{"formula": "Mo3VS8", "sg": "Pmm2", "xc": "GFN1-xTB (tight binding)", "remark": "doubtful: it relaxed to a cell whose proportions differ from the given one's by over 8%", "volume of the unit cell (12 atoms) [Å³]": 206.0}
{"formula": "HfTeSe", "sg": "C2/m", "xc": "rVV10", "volume of the unit cell (12 atoms) [Å³]": 345.9}
{"formula": "triclinic Li4Ni2Fe3CrO10", "sg": "#2", "xc": "r²SCAN+U", "volume of the unit cell [Å³]": 179.8, "number of formula units Z": 1, "volume per atom [Å³]": 8.990}
{"formula": "monoclinic Pr2FeCoSi6", "sg": "#8", "xc": "r²SCAN", "volume of the unit cell [Å³]": 330.0, "number of formula units Z": 2}
{"formula": "orthorhombic Pb2AsTaO6", "sg": "#38", "xc": "PBEsol", "volume of the unit cell [Å³]": 291.7, "number of formula units Z": 2}
{"formula": "BeCu2GeSe4", "sg": "I-42m", "xc": "HISS", "volume of the unit cell [Å³]": 323.5, "number of atoms in the cell": 16, "volume per atom [Å³]": 20.22}
{"formula": "rhombohedral PdCrO2", "sg": "#166", "xc": "r²SCAN", "volume of the unit cell (hexagonal axes) [Å³]": 134.2, "number of atoms in the cell": 12}
{"formula": "ε-Cu3Sn", "sg": "#63", "xc": "LDA", "volume of the unit cell [Å³]": 1067, "number of formula units Z": 20}